Zn3BeO4 (space group Pmn21), Be vacancy, in the growth that favours it most by r²SCAN with HSE06 band edges → defect formation energy ΔHD,q (q = +3, EF = EV) 3.67 eV, defect formation energy ΔHD,q (q = +2, EF = EV) 3.74 eV, defect formation energy ΔHD,q (q = +1, EF = EV) 4.39 eV, defect formation energy ΔHD,q (q = -1, EF = EV) 5.72 eV, defect formation energy ΔHD,q (q = -2, EF = EV) 7.73 eV